Ca3Al2P4 (space group C2/c) by r²SCAN → electron Frohlich coupling 1.35, electron polaron binding 50 meV, electron polaron mass 1.2 m_e, hole Frohlich coupling 0.897, hole polaron binding 33 meV, hole polaron mass 0.48 m_e
C14H8Ag2N8 (space group P-1) by r2SCAN+rVV10 and r2SCAN → electron Frohlich coupling 4.32, electron polaron binding 82 meV, electron polaron mass 3.8 m_e, hole Frohlich coupling 5.79, mean longitudinal polar phonon 18 meV
Ca2Al(SO4)2ClF2·4H2O (space group I4/m) by r²SCAN → electron Frohlich coupling 3.42, electron polaron binding 196 meV, electron polaron mass 1.1 m_e, hole Frohlich coupling 18.4, mean longitudinal polar phonon 55 meV
ZnInAlS4 (space group I-4) by r²SCAN → electron Frohlich coupling 0.786, electron polaron binding 30 meV, electron polaron mass 0.31 m_e, mean longitudinal polar phonon 37 meV
Y2VO4(AsO4) (space group I-4m2) by r²SCAN → electron Frohlich coupling 3.95, electron polaron binding 276 meV, electron polaron mass 5.8 m_e, hole Frohlich coupling 5.66, mean longitudinal polar phonon 66 meV
BaAgScTe3 (space group P21/m) by r2SCAN+rVV10 and r2SCAN → electron Frohlich coupling 1.07, electron polaron binding 23 meV, electron polaron mass 0.62 m_e, hole Frohlich coupling 0.951, hole polaron binding 20 meV, hole polaron mass 0.44 m_e
SnSiSe4 (space group P-42c) by r2SCAN+rVV10 and r2SCAN → electron Frohlich coupling 0.480, electron polaron binding 11 meV, electron polaron mass 0.19 m_e, mean longitudinal polar phonon 23 meV
NbRhGe (space group F-43m) by r²SCAN → electron Frohlich coupling 0.145, electron polaron binding 5.2 meV, electron polaron mass 0.24 m_e, hole Frohlich coupling 0.197, hole polaron binding 7.1 meV, hole polaron mass 0.45 m_e
LuCuS2 (space group Pnma) by r²SCAN → electron Frohlich coupling 1.29, electron polaron binding 43 meV, electron polaron mass 0.87 m_e, hole Frohlich coupling 1.32, hole polaron binding 44 meV, hole polaron mass 1.0 m_e
CoAl3O6 (space group R3) by r2SCAN+U → electron Frohlich coupling 3.51, electron polaron binding 363 meV, electron polaron mass 9.1 m_e, mean longitudinal polar phonon 98 meV
scheelite-type LiBiF4 by r²SCAN → electron Frohlich coupling 6.67, hole Frohlich coupling 10.8, mean longitudinal polar phonon 51 meV
wurtzite CdSe (space group P63mc) by r2SCAN+rVV10 and r2SCAN → electron Frohlich coupling 0.379, electron polaron binding 9.7 meV, electron polaron mass 0.10 m_e, hole Frohlich coupling 1.01, hole polaron binding 26 meV, mean longitudinal polar phonon 26 meV
SrGeTeO6 (space group P-31c) by r²SCAN → electron Frohlich coupling 2.19, electron polaron binding 134 meV, electron polaron mass 0.74 m_e, mean longitudinal polar phonon 60 meV